Calculated properties

orthorhombic Gd$_8$Mg$_4$Ni$_7$ in Amm2
functional: r²SCAN
conventional cell volume (Z = 2): 813.2 Å³

Zr3In4 in P4/mbm
functional: r²SCAN
conventional cell volume: 333.1 Å³
number of formula units Z: 2
volume per atom: 23.79 Å³

tetragonal Pb$_4$HgSe$_2$Te$_3$ in I4mm
functional: r²SCAN
conventional cell volume: 639.9 Å³
number of formula units Z: 2
volume per atom: 32.00 Å³

Zr2TiRh3 in P4/mmm
functional: r²SCAN
conventional cell volume (6 atoms): 99.44 Å³

KTaSe2 in P-6m2
functional: GGA-PBEsol
conventional cell volume (4 atoms): 88.15 Å³

NdIn₃Al₈Sb₁₂ in P1
functional: HSEsol
conventional cell volume: 746.9 Å³
number of atoms in the cell: 24

monoclinic AuOBr in P2$_1$/c
functional: r2SCAN+rVV10
conventional cell volume: 242.0 Å³
number of formula units Z: 4
volume per atom: 20.17 Å³

MnCuPtAu in Pmmm
functional: PET-OMat-S (machine-learned potential)
conventional cell volume: 59.80 Å³
number of formula units Z: 1
volume per atom: 14.95 Å³

Hf2CuSi3 in Cmcm
functional: r²SCAN
conventional cell volume (Z = 16): 1494 Å³

cubic Rb$_2$PdH$_6$ in Fm$\bar{3}$m
functional: r2SCAN+D3(BJ)-ATM
conventional cell volume (36 atoms): 603.4 Å³

orthorhombic GaAl$_4$As$_5$ in Imm2
functional: PET-MAD-S 1.6+D3(BJ) (machine-learned potential)
conventional cell volume: 451.2 Å³
number of formula units Z: 2
volume per atom: 22.56 Å³

rhombohedral ordered In$_{0.2}$Ga$_{0.2}$Al$_{0.6}$Sb in R3m
functional: r²SCAN
conventional cell volume (hexagonal axes, 30 atoms): 913.5 Å³
volume per atom: 30.45 Å³

trigonal In$_2$SbSe$_5$ in P3m1
functional: r2SCAN+rVV10
conventional cell volume (80 atoms): 2157 Å³

tetragonal CaFeAgSi$_2$ in I$\bar{4}$m2
functional: PET-OMat-S (machine-learned potential)
remark: not the ground state
conventional cell volume: 175.2 Å³
number of atoms in the cell: 10

tetragonal Cs$_2$Cu$_2$TiSe$_4$ in P4$_2$/mcm
functional: r2SCAN+rVV10
conventional cell volume: 483.7 Å³
number of atoms in the cell: 18

tetragonal Nb$_3$Mo$_2$Ru in P4/mmm
functional: MS0
conventional cell volume: 97.62 Å³
number of formula units Z: 1